DFT results

We ran an independent-particle absorption spectrum (r2SCAN+rVV10, shifted to HSE06's gap) on Ag3PTe4 (Pmn21) and found that its theoretical offset of the absorption edge above Eg is 0.05 eV, its Δn at 589 nm is 0.501 and its n at 589 nm is 3.29. We ran an independent-particle absorption spectrum (r2SCAN, shifted to HSE06's gap) on SbTeI (C2/m) and found that its theoretical offset of the absorption edge above Eg is 0.42 eV, its Δn at 589 nm is 1.423 and its n at 589 nm is 4.57.